Computed values

crystal & space group & case & functional & remark & C$_v$ (r2SCAN, harmonic, T = 298 K) [J/(mol K)] & measured \\
\hline
Ti10Ge3As3 & P-62m & - & r2SCAN, harmonic, at constant volume & - & 362 & - \\
BaPdGe2 & Cmcm & - & r2SCAN, harmonic, at constant volume & - & 96.8 & - \\
Sc$_2$SrO$_4$ & No. 227 & - & r2SCAN, harmonic, at constant volume & - & 139.3 & - \\
RbScSe$_2$O$_6$ & No. 186 & - & r2SCAN, harmonic, at constant volume & - & 195 & - \\
AgSbTe & No. 12 & - & r2SCAN+rVV10, harmonic, at constant volume & - & 73.2 & - \\
anti-post-perovskite V$_3$PN & - & element: V & r2SCAN, harmonic, at constant volume & - & 100.5 & - \\
Al$_2$MgO$_4$ spinel & - & - & r2SCAN, harmonic, at constant volume & - & 114.8 & heat capacity = 120 J/(mol K) (spinel) \\
Pd$_4$Ca$_2$As$_3$ & No. 119 & - & r2SCAN, harmonic, at constant volume & - & 214.2 & - \\
Cu$_2$CaNaH$_6$ & No. 225 & - & r2SCAN, harmonic, at constant volume & - & 137 & - \\
AlLa$_3$ & No. 221 & - & r2SCAN, harmonic, at constant volume & - & 98.0 & - \\
BeZn$_3$Te$_4$ & No. 215 & - & r2SCAN+rVV10, harmonic, at constant volume & - & 186.4 & - \\
ordered Co$_2$BeGe$_{0.5}$Si$_{0.5}$ & No. 123 & - & r2SCAN, harmonic, at constant volume & - & 83.2 & - \\
TiAlScBeO$_6$ & No. 33 & - & r2SCAN, harmonic, at constant volume & - & 168 & - \\
TiV2O7 & Pa-3 & - & r2SCAN, harmonic, at constant volume & - & 183 & - \\
DyPtGa2 & Cmcm, #63 & - & r2SCAN, harmonic, at constant volume & - & 96.0 & - \\
Cd$_2$BaO$_3$ & No. 59 & - & r2SCAN+rVV10, harmonic, at constant volume & - & 132.6 & - \\
ZnMn$_2$N & No. 63 & - & r2SCAN, harmonic, at constant volume & - & 85.2 & - \\
HfScN$_2$ & No. 166 & - & r2SCAN, harmonic, at constant volume & - & 76.8 & - \\
Mg3Al2Se6 & R-3m & - & r2SCAN+rVV10, harmonic, at constant volume & - & 252 & - \\
NF$_7$C & No. 160 & - & r2SCAN+rVV10, harmonic, at constant volume & relaxed again to a c axis 13% shorter than its try's & 148.5 & - \\
AgSmO$_2$ & No. 166 & - & r2SCAN, harmonic, at constant volume & - & 84.4 & - \\
Zr3FeN & Cmcm & - & r2SCAN, harmonic, at constant volume & - & 111.0 & - \\
Hf4ZrC4 & C2/m & - & r2SCAN, harmonic, at constant volume & - & 173.7 & - \\
HgCu$_2$TeI$_2$ & No. 36 & - & r2SCAN+rVV10, harmonic, at constant volume & - & 146.4 & - \\